Computed values

In5NP2As2 (#160), under biaxial strain of -0.8% in the (0001) plane by DFT-r2SCAN -> strain energy E_s 1.357 meV per atom, avg. in-plane stress (+ = tension) -1.114 GPa
La2Ni2Pd (#127) by DFT-r2SCAN -> minimum Ni–Ni interatomic distance 2.39 angstrom, first-neighbor distance r(La–Ni) 2.82 angstrom, first-neighbor distance r(Ni–Pd) 2.93 angstrom
URuS3 (#62) by DFT-r2SCAN -> max. atomic-sphere spin moment m_s 1.92 μB, relative energy of the lowest-lying non-altermagnetic spin structure (lowest altermagnet taken as zero) -75 meV per magnetic atom
titania-II (#60), p-type transport by r2SCAN + spin-orbit coupling -> 300 K Seebeck coefficient when doped to 1e+18 carriers per cubic centimeter 646 uV/K, 300 K Seebeck coefficient when doped to 1e+19 carriers per cubic centimeter 449 uV/K, 300 K Seebeck coefficient when doped to 1e+20 carriers per cubic centimeter 260 uV/K, 300 K Seebeck coefficient when doped to 1e+21 carriers per cubic centimeter 112 uV/K
LiSrP (P63/mmc), (11-20) surface, 10.9 Å film by DFT-r2SCAN -> specific surface energy 0.97 J/m2
Sc5In2Te2 (#64) by DFT-r2SCAN -> theoretical full band gap of the gapped spin channel 0.61 eV
LiAc2InS5 (#36) by DFT-r2SCAN -> magnitude of the In quadrupole coupling constant 51.9 MHz, highest zero-field quadrupole resonance frequency of the In nuclei 8.49 MHz
sodium metaborate (#167) by vdW-DF-cx -> formation energy per atom -2.32 eV/atom; vs experiment: formation enthalpy -977 kJ/mol (298 K)
Co2PtNiAl2 (P-4m2) by DFT-HSE06 -> mean density of states in a window of roughly ±0.4 eV centred on E_F 0.370 states/eV per atom
Ba4Mn3ThO12 (#166) by r2SCAN+U -> m_h* (ab plane) 2.3 m0, effective hole mass along the crystallographic c axis 5.5 m0
C8H24AlGe2P (#2) by r2SCAN+rVV10 -> electron density-of-states effective mass 4.4 m0, effective density of states in the conduction band at 300 K 2.3e+20 per cm³, spacing of the two lowest CBs 0.35 eV, m_h* 7.2 m0, density-of-states mass m_d* for holes 6.4 m0, 300 K effective density of valence-band states N_V 4e+20 per cm³
Ti3Mn2Si3 (#63) by DFT-r2SCAN -> PDOS(E_F) of titanium 3d orbitals per eV per atom of Ti 0.99, PDOS(E_F) of manganese 3d orbitals per eV per atom of Mn 0.88, PDOS(E_F) of silicon 3p orbitals per eV per atom of Si 0.14